First-principles data

## FePd6Au5 (Cmmm, orthorhombic)
r2SCAN results
magnetic moment per formula unit: 4.53 μB

## SmTbMn2O6 (Pmc21, orthorhombic)
r2SCAN+U+rVV10 results
remark: 4f moments left out
magnetic moment per formula unit: 8.0 μB

## EuZn2GaSi (I4mm, tetragonal)
HISS results
remark: another spin order may be lower
magnetic moment per formula unit: 7.07 μB

## CaZn2P2 (P-3m1, trigonal)
r2SCAN+rVV10 results
magnetic moment per formula unit: 0.00 μB

## VSi2O6 (C2/c, monoclinic)
PBEsol results
magnetic moment per formula unit: 1.00 μB

## Pb3O4 (P42/mbc)
r2SCAN results
magnetic moment per formula unit: 0.00 μB

## barium iron tantalate (Ba2FeTaO6) (Fm-3m, cubic)
r2SCAN+U results
magnetic moment per formula unit: 0.00 μB

## RbMnAuS2 (Cmme, orthorhombic)
r2SCAN+rVV10 results
magnetic moment per formula unit: 0.00 μB